Calculated properties

formula; space group; functional; remark; result
C1 Nb1 Ru1 Zr1; P63mc, hexagonal; r²SCAN+SOC; -; volume of the conventional unit cell (8 atoms) 117.0 Å³
In3Al2AsSb4; R3m; optPBE-vdW; -; "volume of the conventional unit cell (hexagonal axes, 30 atoms) 985.6 Å³; volume per atom 32.85 Å³"
Cd4S3Te; Amm2; DFT-r2SCAN; -; "volume of the conventional unit cell 442.7 Å³; number of formula units Z 2; volume per atom 27.67 Å³"
Ag2 F8 U1; I4/mmm, tetragonal; DFT-r2SCAN; -; "volume of the conventional unit cell 352.1 Å³; number of atoms in the cell 22"
Ge1 Pb1 S4 Tl2; Cc, monoclinic; r²SCAN+rVV10; -; "volume of the conventional unit cell (32 atoms) 853.8 Å³; volume per atom 26.68 Å³"
Mn; Fm-3m; rev-vdW-DF2; -; volume of the conventional unit cell (4 atoms) 42.75 Å³
Hf1 N3 Nb1 Zr1; P3m1, trigonal; DFT-PBEsol; -; volume of the conventional unit cell (Z = 1) 67.16 Å³
Mg2 Ni3 O8; C2/m, monoclinic; DFT-HSE06; -; "volume of the conventional unit cell 249.0 Å³; number of atoms in the cell 26"
Pb1 Si1 Te3; P-31m, trigonal; BEEF-vdW; -; volume of the conventional unit cell (10 atoms) 348.9 Å³
Al1 Ga1 Ta1; Cmcm, orthorhombic; DFT-r2SCAN; -; "volume of the conventional unit cell (Z = 4) 192.5 Å³; volume per atom 16.04 Å³"
C1 Si1 Ti1 W1; R3m, rhombohedral; PET-OMat-S (machine-learned potential); -; "volume of the conventional unit cell (hexagonal axes) 157.4 Å³; number of atoms in the cell 12; volume per atom 13.12 Å³"
Nb3TaC3; R3m; MACE-MPA-0 (machine-learned potential); -; volume of the conventional unit cell (hexagonal axes, 21 atoms) 263.9 Å³
Al2 Ga1 N4 Sc1; R3m, rhombohedral; DFT-PBEsol; -; volume of the conventional unit cell (hexagonal axes, 24 atoms) 223.0 Å³
Ni1 O6 Pb1 Se2; Cmc21, orthorhombic; r²SCAN+U; -; "volume of the conventional unit cell 581.6 Å³; number of formula units Z 4"
Hf1 Mo1 V1; Imma, orthorhombic; DFT-r2SCAN; -; "volume of the conventional unit cell 203.6 Å³; number of atoms in the cell 12"
Ga1 In1 S1 Se1; R3m, rhombohedral; PBE+D3; -; "volume of the conventional unit cell (hexagonal axes) 309.1 Å³; number of atoms in the cell 12"
fcc palladium; -; MEAM (force field); -; "volume of the conventional unit cell 58.82 Å³; number of atoms in the cell 4"
Bi3 Ga4 Sb1; I4mm, tetragonal; MS-B86bl; -; "volume of the conventional unit cell 414.9 Å³; number of atoms in the cell 16; volume per atom 25.93 Å³"
aluminum niobate (AlNbO4); Pnc2, orthorhombic; SevenNet-l3i5 (machine-learned potential); -; "volume of the conventional unit cell (Z = 2) 126.1 Å³; volume per atom 10.50 Å³"
N3 Sc1 Y2; P-3m1, trigonal; DFT-r2SCAN; -; "volume of the conventional unit cell 81.36 Å³; number of formula units Z 1"
C5 Hf7 Ti1; Cm, monoclinic; SevenNet-l3i5 (machine-learned potential); -; volume of the conventional unit cell (26 atoms) 393.6 Å³
pyrochlore cadmium pyroantimonate; -; DFT-PBEsol; -; "volume of the conventional unit cell 1096 Å³; number of formula units Z 8; volume per atom 12.45 Å³"
GeC; I-4m2; GFN1-xTB (tight binding); -; "volume of the conventional unit cell 260.8 Å³; number of formula units Z 10"
trigonal iridium ditelluride; -; rev-vdW-DF2; -; volume of the conventional unit cell (3 atoms) 73.71 Å³
Au7 Ba1 Pt5; Imm2, orthorhombic; DFT-r2SCAN; -; "volume of the conventional unit cell (26 atoms) 485.2 Å³; volume per atom 18.66 Å³"
1T'-tantalum ditelluride; C2/m, monoclinic; r²SCAN+D4; -; volume of the conventional unit cell (18 atoms) 487.1 Å³
scheelite-type calcium molybdate; -; DFT-PBEsol; -; volume of the conventional unit cell (24 atoms) 306.0 Å³
Cu1 O8 Sc1 W2; P2, monoclinic; DFT-PBE; -; "volume of the conventional unit cell 140.1 Å³; number of atoms in the cell 12; volume per atom 11.68 Å³"
Mg1 Ni1 O2; I41/amd, tetragonal; DFT-PBEsol; not the ground state; "volume of the conventional unit cell (Z = 4) 145.2 Å³; volume per atom 9.074 Å³"
Al4 Co1 Gd2 Ge2; I4/mmm, tetragonal; MACE-MPA-0 (machine-learned potential); -; "volume of the conventional unit cell 340.2 Å³; number of atoms in the cell 18"
Bi1 Ca1 La2 O6; R-3, rhombohedral; DFT-PBE; -; "volume of the conventional unit cell (hexagonal axes) 520.2 Å³; number of atoms in the cell 30; volume per atom 17.34 Å³"
C1 Ge4 Si4 Sn1; R3m, rhombohedral; GFN1-xTB (tight binding); -; volume of the conventional unit cell (hexagonal axes, Z = 3) 633.5 Å³